* monoclinic ferric vanadate [C2]: r²SCAN+U unit cell volume (24 atoms) 274.8 Å³
* monoclinic ZnN₆ [P2₁/c]: rVV10 unit cell volume (28 atoms) 388.9 Å³
* tetragonal Al₂GeS [I4̄2d]: r²SCAN+rVV10 unit cell volume (Z = 4) 347.5 Å³
* LaScN2 [R3m]: PET-MAD-S 1.6 (machine-learned potential) unit cell volume (hexagonal axes, Z = 12) 697.5 Å³
* tetragonal Y₂Rh₅SnB₂ [P4/mbm]: r2SCAN meta-GGA unit cell volume (20 atoms) 295.6 Å³
* monoclinic HfTiRu₂O₈ [P2/m]: PET-OMAD-S (machine-learned potential) unit cell volume 131.3 Å³, number of atoms in the cell 12, volume per atom 10.94 Å³
* orthorhombic GaAl₂P₂As [Imm2]: SevenNet-l3i5 (machine-learned potential) unit cell volume (Z = 2) 259.4 Å³
* cubic VIrCoAl [F4̄3m]: SevenNet-0 (machine-learned potential) unit cell volume (Z = 4) 211.9 Å³, volume per atom 13.24 Å³
* orthorhombic Cs₂La₂CoS₅ [Cmcm]: r²SCAN+rVV10 unit cell volume 1233 Å³, number of atoms in the cell 40
* orthorhombic Ti₂CN [Pmmn]: GFN1-xTB (tight binding) unit cell volume 76.16 Å³, number of formula units Z 2
* trigonal GdCrTeO₆ [P3̄1c]: r²SCAN+U unit cell volume 226.3 Å³, number of atoms in the cell 18, volume per atom 12.57 Å³
* tetragonal HfNiIr₂ [P4/mmm]: r2SCAN meta-GGA unit cell volume 58.16 Å³, number of atoms in the cell 4, volume per atom 14.54 Å³
* orthorhombic zirconium dibromide [Pmn2₁]: r²SCAN+rVV10 unit cell volume 310.9 Å³, number of atoms in the cell 12
* TiW2CN2 [Amm2]: PET-OMAD-S (machine-learned potential) unit cell volume 120.2 Å³, number of formula units Z 2
* tetragonal titanium dihydride: PET-OMAD-S (machine-learned potential) unit cell volume (6 atoms) 41.70 Å³
* monoclinic V₂TaTiC₄ [C2/m]: DFT (PBEsol) unit cell volume (16 atoms) 153.7 Å³, volume per atom 9.607 Å³
* Ga2Al4AsBi5 [P3m1]: r2SCAN meta-GGA unit cell volume (12 atoms) 365.9 Å³
* triclinic TiGe₃As₄O₂ [P1]: DFT (PBE) unit cell volume (Z = 1) 229.4 Å³
* cubic LaTi₂Al₂₀ [Fd3̄m]: HSEsol unit cell volume (Z = 8) 3117 Å³, volume per atom 16.94 Å³
* monoclinic Be₃ZnSeTe₃ [Pm]: HSE03 unit cell volume (Z = 1) 181.0 Å³, volume per atom 22.63 Å³
* trigonal GaAl₂AsBi₂ [P3m1]: PET-OMat-S (machine-learned potential) unit cell volume 362.2 Å³, number of formula units Z 2
* monoclinic silicon carbide [C2/c]: DFT-LDA unit cell volume 160.1 Å³, number of formula units Z 8, volume per atom 10.01 Å³
* orthorhombic MoRu₃ [Pmmn]: r2SCAN meta-GGA unit cell volume (Z = 2) 111.9 Å³
* rhombohedral HgB₂ZrO₆ [R3̄]: DFT (PBE) unit cell volume (hexagonal axes, 30 atoms) 352.4 Å³, volume per atom 11.75 Å³